{"compound": "ScAs3S6", "space_group": "P21/m", "method": "r2SCAN+rVV10", "remark": "has imaginary modes", "most imaginary phonon frequency [cm-1]": -58, "highest phonon frequency [cm-1]": 396}